First-principles data

compound, system, theory, remark, result
baddeleyite-type HfO2, Au interstitial defect (Au_{i}), r2SCAN with HSE06 band edges, further charges may be stable, charge-state transition level (+/-) referenced to the VBM 3.66 eV; charge-state transition level (+/-) under the CBM 2.03 eV
wurtz-stannite Li2CdSiS4, "S monovacancy (V_{S}), site multiplicity 4, Wyckoff letter b, coordinates 0.22, 0.83, 0.88", DD-RSH-CAM, further charges may be stable, charge-state transition level (2+/+) referenced to the VBM 2.21 eV; charge-state transition level (2+/+) under the CBM 2.55 eV; charge-state transition level (+/0) referenced to the VBM 2.35 eV; charge-state transition level (+/0) under the CBM 2.42 eV; charge-state transition level (0/-) referenced to the VBM 4.20 eV; charge-state transition level (0/-) under the CBM 0.56 eV